Calculated properties

When PbCd2HgSe4 (space group Aem2) is calculated with DFT (PBEsol), the hole mass (harmonic mean over directions) is 0.792 m_e and the energy relative to the I-42m order is 0.772 meV/atom.